DFT results

Compound, Symmetry, Theory, Remark, Formation enthalpy [eV per atom]
Ga2ZrI4Br2, C2/m, r2SCAN+rVV10, -, -0.82
Cu3ScSe3, R-3, r2SCAN meta-GGA, -, -0.78
HgSbI, C2/m, r2SCAN+rVV10, -, -0.19
AgZr2H3, P-3m1, r2SCAN meta-GGA, -, -0.41
CuInK2Cl6, Fm-3m, DFT-LDA, doubtful: it includes the strain energy of another functional's geometry, -1.48
Pd2AuGaO5, C2/m, r2SCAN meta-GGA, -, -0.86
Ac2Cu2O5, C2/m, r2SCAN meta-GGA, -, -2.34
BiSc5SiSe3S2, Cm, PET-OMat-S (machine-learned potential), -, -1.29